{"formula": "Y8C4O3", "sg": "C2/m, No. 12", "xc": "r²SCAN", "resistivity × MFP, worst axis [×10⁻¹⁶ Ω m²]": 98.3}
{"formula": "Cu2Pd5Sc", "sg": "Pbam, No. 55", "xc": "r²SCAN", "resistivity × MFP, worst axis [×10⁻¹⁶ Ω m²]": 27.9}
{"formula": "Ru2TiIn", "sg": "P4/mmm", "xc": "r²SCAN", "resistivity × MFP, worst axis [×10⁻¹⁶ Ω m²]": 22.7}
{"formula": "NiSeS", "sg": "P3m1, No. 156", "xc": "r²SCAN+rVV10", "resistivity × MFP, worst axis [×10⁻¹⁶ Ω m²]": 16.5}
{"formula": "Y2Pt9Ge", "sg": "P4/mmm", "xc": "r²SCAN", "resistivity × MFP, worst axis [×10⁻¹⁶ Ω m²]": 27.2}
{"formula": "In2Ba8Si", "sg": "C2/m, No. 12", "xc": "r²SCAN", "resistivity × MFP, worst axis [×10⁻¹⁶ Ω m²]": 130, "transport spin polarisation [%]": 97}
{"formula": "PtPd2Ir", "sg": "P4mm, No. 99", "xc": "r²SCAN", "resistivity × MFP, worst axis [×10⁻¹⁶ Ω m²]": 7.32, "transport spin polarisation [%]": -9}
{"formula": "CoCa2C", "sg": "I-42d, No. 122", "xc": "r²SCAN", "resistivity × MFP, worst axis [×10⁻¹⁶ Ω m²]": 362}
{"formula": "Ga4PdIrSr2", "sg": "Amm2, No. 38", "xc": "r²SCAN", "resistivity × MFP, worst axis [×10⁻¹⁶ Ω m²]": 26.7}
{"formula": "AlAg2Sr6", "sg": "Fmmm, No. 69", "xc": "r²SCAN", "resistivity × MFP, worst axis [×10⁻¹⁶ Ω m²]": 48.3}
{"formula": "simple hexagonal Sn", "xc": "r²SCAN", "resistivity × MFP, worst axis [×10⁻¹⁶ Ω m²]": 7.52}
{"formula": "SrRh2Bi2", "sg": "P21/m", "xc": "r²SCAN", "resistivity × MFP, worst axis [×10⁻¹⁶ Ω m²]": 45.6}